DFT results

According to r²SCAN+rVV10, Fr2PbS2 (P2_1/c) has a conventional cell volume (20 atoms) of 786.6 Å³.

According to HSE12, RbSnP (R3m) has a cell volume (hexagonal axes) of 282.1 Å³ and a number of atoms in the cell of 9.

At the DFT-PBEsol level, GaVC2 (P6_3mc) shows a cell volume V of 96.11 Å³ and a number of formula units Z of 2.

According to MACE-MPA-0 (machine-learned potential), In2ScAlN4 (I-4) has a cell volume V (16 atoms) of 227.2 Å³ and a volume per atom of 14.20 Å³.

According to DFT-r2SCAN, NbAuZn (P4/nmm) has a volume of the unit cell of 98.70 Å³ and a number of atoms in the cell of 6.

According to PET-OMat-S (machine-learned potential), MgFePd6 (Fmm2) has a volume of the unit cell of 484.8 Å³, a number of atoms in the cell of 32 and a volume per atom of 15.15 Å³.

At the DFT-PBE level, Pd (Fm-3m) shows a unit cell volume of 61.20 Å³, a number of atoms in the cell of 4 and a volume per atom of 15.30 Å³.

According to r²SCAN0, beta-NaFeO2-type LiInS2 has a volume of the conventional unit cell (Z = 4) of 361.8 Å³.

According to r²SCANh, BaTbAgTe3 (Cmcm) has a cell volume V (24 atoms) of 787.2 Å³.

According to DFT-PBE, Ga3As2Sb (Imm2) has a unit cell volume of 308.6 Å³, a number of formula units Z of 2 and a volume per atom of 25.72 Å³.

According to DFT-PBEsol, HoNi3B2 (P6/mmm) (remark: not the ground state) has a unit-cell volume (Z = 1) of 64.71 Å³.

At the DFT-r2SCAN level, MgTiPd2Al2 (P-3m1) shows a volume of the unit cell of 95.40 Å³, a number of formula units Z of 1 and a volume per atom of 15.90 Å³.